Calculated properties

Compound & Space group & Theory & Result \\
\hline
MoRh2Pt6 & P42/mnm & r²SCAN & unit-cell volume 268.0 Å³; number of formula units Z 2 \\
SrLaYF8 & C2 & PET-MAD-S 1.6+D3(BJ) (machine-learned potential) & unit-cell volume 307.5 Å³; number of atoms in the cell 22; volume per atom 13.98 Å³ \\
Au3SbSe4 & I-42m & HISS & unit-cell volume (Z = 2) 425.9 Å³; volume per atom 26.62 Å³ \\
GaAl4BP6 & P3m1 & LAK & unit-cell volume 232.5 Å³; number of formula units Z 1; volume per atom 19.38 Å³ \\
Cr2Sn & I4/mmm & DFT-LDA & unit-cell volume (6 atoms) 80.94 Å³; volume per atom 13.49 Å³ \\
Ca3Ni2Al7 & R-3m & r²SCAN & unit-cell volume (hexagonal axes) 671.0 Å³; number of formula units Z 3 \\
CaTl2O2 & R-3m & rev-vdW-DF2 & unit-cell volume (hexagonal axes, Z = 3) 290.1 Å³ \\
Ba3ClF5 & P4/mmm & r²SCAN & unit-cell volume 192.7 Å³; number of formula units Z 1 \\
NbCdGa2 & P4/mmm & PET-OMat-S (machine-learned potential) & unit-cell volume 70.28 Å³; number of atoms in the cell 4; volume per atom 17.57 Å³ \\
AgInTe2 & Pna21 & GGA-PBEsol & unit-cell volume (Z = 4) 528.2 Å³ \\
body-centered cubic Ta & - & GGA-PBE & unit-cell volume 36.62 Å³; number of atoms in the cell 2; volume per atom 18.31 Å³ \\
GaAl2P3 & Imm2 & GGA-PBEsol & unit-cell volume (Z = 2) 244.2 Å³; volume per atom 20.35 Å³ \\
simple cubic Bi & - & r²SCAN & unit-cell volume 34.33 Å³; number of atoms in the cell 1 \\
BaCeCuTeS2 & Cmcm & r2SCAN+rVV10 & unit-cell volume (Z = 4) 689.3 Å³ \\
Sc2CrNbN4 & P63/mmc & r²SCAN & unit-cell volume 166.2 Å³; number of formula units Z 2; volume per atom 10.39 Å³ \\
SrLaZnIn & F-43m & MS-PBEl & unit-cell volume (Z = 4) 486.5 Å³; volume per atom 30.41 Å³ \\
LiCu7O4 & P2/m & GGA-PBEsol & unit-cell volume (12 atoms) 150.3 Å³ \\
Sc2Au3In2 & R-3m & r²SCAN & unit-cell volume (hexagonal axes) 445.6 Å³; number of formula units Z 3 \\
Ca3YLu2Ir6 & Cmmm & PET-OMat-S (machine-learned potential) & unit-cell volume (Z = 2) 471.2 Å³ \\
TaMo2W3Al2 & C2 & PET-OMat-S (machine-learned potential) & unit-cell volume (Z = 2) 253.7 Å³ \\
Zn2ZrTiO6 & R3 & r²SCAN & unit-cell volume (hexagonal axes) 328.1 Å³; number of formula units Z 3; volume per atom 10.94 Å³ \\
ZrRu4Si3 & P4/mmm & r²SCAN & unit-cell volume 108.1 Å³; number of formula units Z 1 \\
Mn2TlAs2 & I4/mmm & r²SCAN & unit-cell volume (10 atoms) 222.5 Å³ \\
Ti2Zn3Al3 & Pmmm & r²SCAN & unit-cell volume (Z = 1) 119.2 Å³ \\